crystal, symmetry, case, method, remark, result
α-Al2O3, R-3c, Y_{Al}-O_{i}, HSE06, Y_Al–O_i(-2) is lower with its parts further apart, metastable transition level above valence band (-1/-2) 4.03 eV; metastable transition level below conduction band (-1/-2) 4.08 eV
monoclinic HfO2, P2_1/c, C_{O}-Si_{Hf}, HSE06, -, metastable transition level above valence band (+5/+4) 1.08 eV; metastable transition level below conduction band (+5/+4) 4.60 eV; metastable transition level above valence band (+2/+1) 3.44 eV; metastable transition level below conduction band (+2/+1) 2.25 eV; metastable transition level above valence band (+1/0) 3.55 eV; metastable transition level below conduction band (+1/0) 2.13 eV